First-principles data

triclinic Au$_{2}$K$_{2}$S$_{4}$Sn (P-1), conduction-band electrons
functional: r²SCAN with spin–orbit coupling
thermoelectric power at 300 K and a carrier density of 1e+18 cm⁻³: -410 μV/K
thermoelectric power at 300 K and a carrier density of 1e+19 cm⁻³: -219 μV/K
thermoelectric power at 300 K and a carrier density of 1e+20 cm⁻³: -72 μV/K
thermoelectric power at 300 K and a carrier density of 1e+21 cm⁻³: -43 μV/K

stannite CdCu$_{2}$SiTe$_{4}$, Te-site N (NTe), under the most favorable growth conditions for the defect
functional: r²SCAN+rVV10 with HSE06 band edges
defect formation energy at the valence band maximum (q = 0): 3.83 eV
defect formation energy at the valence band maximum (q = -1): 3.87 eV

P6/mmm TiB2(0001) on R-3c CaCO3(0001)
functional: r²SCAN+rVV10
minimum distance across the interface d$_{min}$: 1.96 Å
interface dipole Δ: 4.56 eV

monoclinic ScTe$_{4}$Zr (P2/m)
functional: r²SCAN+rVV10
electronic density of states at the Fermi level N(E$_{F}$): 0.36 per eV per atom

cubic Cr$_{2}$MgSe$_{4}$ (Fd-3m), temp. 300 K
functional: DFT (r2SCAN)
lattice contribution to the thermal conductivity: 13 W m-1 K-1
κ$_{lat}$ without phonon-isotope scattering: 14 W m-1 K-1
phonon thermal conductivity for a grain size of 100 nm: 5.5 W m-1 K-1
lattice thermal diffusivity (D$_{lat}$): 7.4 mm²/s
C$_{V}$/V: 1.75 MJ/(m³ K)
anharmonic phonon line width in % of frequency (heat-capacity-weighted average): 0.53

triclinic CuF$_{6}$FeFr (P1)
functional: hybrid DFT (HSE06)
maximum absolute site-projected moment within Fe spheres: 4.10 μ_B
maximum absolute site-projected moment within Cu spheres: 0.83 μ_B
maximum absolute site-projected moment within F spheres: 0.12 μ_B

orthorhombic BiKLi$_{2}$ (Pmmn)
functional: rVV10
remark: doubtful: the gap is so narrow that the bands may be inverted
directionally averaged hole effective mass (harmonic mean): 0.143 m_0

orthorhombic O$_{4}$PaRbV (Imma)
functional: r²SCAN+U
number of electrons in occupied 4p states per Rb atom: 5.9
occupied Rb 4p band center relative to the valence band maximum: -10.67 eV
number of electrons in occupied 6d states per Pa atom: 1.6
occupied Pa 6d band center relative to the valence band maximum: -5.05 eV
number of electrons in occupied 5f states per Pa atom: 1.6
occupied Pa 5f band center relative to the valence band maximum: -3.52 eV